First-principles data

With PET-OMat-S (machine-learned potential), we obtain for AlLa2Pt3 (R-3m, No. 166) a volume of the conventional unit cell (hexagonal axes) of 364.8 Å³ and a number of formula units Z of 3.

With r2SCAN+rVV10, we obtain for GaOPSr (R3m, No. 160) a volume of the conventional unit cell (hexagonal axes) of 235.9 Å³ and a number of atoms in the cell of 12.

Calculations on AlPdSi (F-43m, No. 216) with r2SCAN meta-GGA yield a volume of the conventional unit cell (12 atoms) of 193.8 Å³.

With MACE-MPA-0 (machine-learned potential), we obtain for GaHO2 (Pa-3, No. 205) a volume of the conventional unit cell (16 atoms) of 123.5 Å³.

With DFT (PBE), we obtain for Cr2PrSb (I41/amd, No. 141) a volume of the conventional unit cell of 726.1 Å³ and a number of formula units Z of 8.

With r2SCAN meta-GGA, we obtain for GeHf6V2 (P-62m, No. 189) a volume of the conventional unit cell of 179.8 Å³, a number of atoms in the cell of 9 and a volume per atom of 19.98 Å³.

Calculations on Al3AsNP (P3m1, No. 156) with PET-MAD-S 1.6 (machine-learned potential) yield a volume of the conventional unit cell (6 atoms) of 105.7 Å³.

Calculations on Co4SnU (F-43m, No. 216) with DFT (PBEsol) yield a volume of the conventional unit cell (24 atoms) of 322.7 Å³ and a volume per atom of 13.44 Å³.

With mBEEF, we obtain for B5Bi2PSb2 (Imm2, No. 44) a volume of the conventional unit cell of 348.6 Å³ and a number of atoms in the cell of 20.

With DFT (PBEsol), we obtain for LaLuO6Y2 (P3m1, No. 156) a volume of the conventional unit cell (Z = 1) of 136.4 Å³.

Calculations on CaCuGa2Pt (P4/nmm, No. 129) with PET-OMat-S (machine-learned potential) yield a volume of the conventional unit cell of 188.5 Å³, a number of atoms in the cell of 10 and a volume per atom of 18.85 Å³.

Calculations on Cs2CaO2 (Ibam) with DFT (PBE) yield a volume of the conventional unit cell of 511.8 Å³, a number of atoms in the cell of 20 and a volume per atom of 25.59 Å³.

With r2SCAN meta-GGA, we obtain for AsPtY (P63mc, No. 186) a volume of the conventional unit cell of 121.5 Å³ and a number of atoms in the cell of 6.

Calculations on Hf4TiW (Amm2, No. 38) with r2SCAN meta-GGA yield a volume of the conventional unit cell (12 atoms) of 244.6 Å³ and a volume per atom of 20.38 Å³.

Calculations on HoOCl (R-3m) with r2SCAN+rVV10 yield a volume of the conventional unit cell (hexagonal axes) of 337.9 Å³, a number of atoms in the cell of 18 and a volume per atom of 18.77 Å³.

With r2SCAN meta-GGA, we obtain for CaCN2 (calcium cyanamide) (R-3m, No. 166) a volume of the conventional unit cell (hexagonal axes) of 173.8 Å³ and a number of formula units Z of 3.

With r2SCAN+U, we obtain for BiCaFeO4 (Pc, No. 7) a volume of the conventional unit cell of 599.8 Å³ and a number of atoms in the cell of 42.

With HSE06+D3, we obtain for BeSb2Sn (I-42d, No. 122) a volume of the conventional unit cell of 424.2 Å³ and a number of formula units Z of 4.

With r2SCAN meta-GGA, we obtain for Ca3SeTe2 (Immm, No. 71) a volume of the conventional unit cell (12 atoms) of 364.0 Å³.

Calculations on HfMoN2 (P-3m1, No. 164) with DFT (PBE) yield a volume of the conventional unit cell of 43.98 Å³ and a number of formula units Z of 1.

With PW91, we obtain for Pb2SSe (R-3m, No. 166) a volume of the conventional unit cell (hexagonal axes) of 340.4 Å³ and a number of formula units Z of 3.

With r2SCAN meta-GGA, we obtain for Ac2CuSe (Cmcm, No. 63) a volume of the conventional unit cell (Z = 4) of 493.1 Å³ and a volume per atom of 30.82 Å³.

With DFT (PBEsol), we obtain for Ca3S4Sn (P4/mmm, No. 123) a volume of the conventional unit cell of 182.4 Å³, a number of atoms in the cell of 8 and a volume per atom of 22.80 Å³.

Calculations on YGa2 (P6/mmm) with MS2 yield a volume of the conventional unit cell (Z = 1) of 61.29 Å³.